{"compound": "HfNiGe2", "space_group": "P4/nmm", "method": "DFT (r2SCAN)", "remark": "metallic, and in good metals electrons carry most of the heat", "B/G ratio": 1.82, "longitudinal wave speed cL [km/s]": 4.85, "sound velocity vT (shear mode) [km/s]": 2.73, "Debye-averaged speed of sound [km/s]": 3.04, "θ_Debye [K]": 361, "lower limit of lattice thermal conductivity [W/(m K)]": 0.91}
{"compound": "Tl₅NbS₄Cl₂", "space_group": "Amm2", "method": "r²SCAN+rVV10", "theoretical lowest direct bandgap including spin-orbit interaction [eV]": 2.02}
{"compound": "YMnF7", "space_group": "P21/c", "method": "r²SCAN+U", "magnetic moment [μB/atom]": 0.0}
{"compound": "SbP₅O₁₄", "space_group": "Pnma", "system": "carbon at the oxygen position, site 8d at 0.12 0.5 0.68", "method": "r²SCAN with HSE06 band edges", "charge-state transition level (+/2+) referenced to the VBM [eV]": 1.41, "charge-state transition level (+/2+) under the CBM [eV]": 4.92, "charge-state transition level (2-/-) referenced to the VBM [eV]": 3.39, "charge-state transition level (2-/-) under the CBM [eV]": 2.93}
{"compound": "Ba₃Zn₅", "space_group": "P6₃/mmc", "method": "DFT (r2SCAN)", "imaginary dielectric function ε2 (interband only) at 3 eV": 12, "imaginary dielectric function ε2 (interband only) at 5 eV": 4.2}
{"compound": "Li₄WO₅", "space_group": "P-1", "system": "niobium at the tungsten position", "method": "hybrid DFT (HSE06)", "charge-state transition level (-/0) referenced to the VBM [eV]": 1.01, "charge-state transition level (-/0) under the CBM [eV]": 4.05}
{"compound": "Rb₂MoBr₂F₄", "space_group": "I4/mmm", "method": "r²SCAN+U+rVV10 shifted to the HSE06 gap", "theoretical absorption onset relative to the band gap [eV]": 1.45, "E_onset (direct absorption, α = 10/μm) [eV]": 5.20, "direct optical absorption coefficient α at λ = 589 nm [per μm]": 0.00, "ideal solar conversion efficiency of a 0.5 micron thick PV cell without phonon-assisted absorption [%]": 0.9}
{"compound": "ScRhSi₂", "space_group": "Pnma", "method": "r²SCAN + spin-orbit coupling", "remark": "The undoped crystal's own electrons and holes change the coefficient by 10 μV/K or more up to 10²¹ per cm³ at 300 K, up to 10²¹ at 600 K and up to 10²¹ at 900 K, and the second set's often at heavier doping and lower temperature too. Those values hang on the overlap, and on giving electrons and holes the same relaxation time. HSE06 gives these bands no gap", "σa/τ (undoped, 300 K) [×10¹⁸ per Ω m s]": 100, "σa/τ (undoped, 600 K) [×10¹⁸ per Ω m s]": 97, "σa/τ (undoped, 900 K) [×10¹⁸ per Ω m s]": 92, "intrinsic b-axis conductivity normalised by the relaxation time τ at room temperature [×10¹⁸ per Ω m s]": 240, "intrinsic b-axis conductivity normalised by the relaxation time τ at 600 K [×10¹⁸ per Ω m s]": 240, "intrinsic b-axis conductivity normalised by the relaxation time τ at 900 K [×10¹⁸ per Ω m s]": 240}